Crystal	Space group	Case	Theory	Result	observed
beta-germanium(IV) nitride	P63/m	carbon substitutional on nitrogen (C_N), Wyckoff site 6h, x = 0.33, y = 0.3, z = 0.25, in equilibrium with the competing phases the compound would decompose into	r2SCAN with HSE06 band edges	E_form (E_F at midgap) 2.48 eV	-
Cr2HfO9Sr3	C2	-	r2SCAN+U and HSE06	single-crystal elastic constant C46 -5.3 GPa	-
diphosphorus pentoxide (P2O5)	Fdd2	-	HSE06	calculated band-gap energy 7.67 eV	P2O5 (amorphous): optical gap = 8.6 eV (UV absorption edge)
In3Te	P4/mmm	-	r2SCAN+rVV10	product of resistivity and electron mean free path along the least favourable axis 39.0 ×10⁻¹⁶ Ω m²	-